formula, space group, method, result
Ni3Pb2S2, R-3m, r²SCAN, ratio of absorption cross-section to particle volume for a small sphere suspended in water at wavelengths of 400 to 700 nm 15 μm²/μm³; ratio of absorption cross-section to particle volume for a small sphere suspended in water at wavelengths of 700 to 1350 nm 5.9 μm²/μm³
Rb3MoH7, Fmm2, r²SCAN, enthalpy of formation -0.2 eV/atom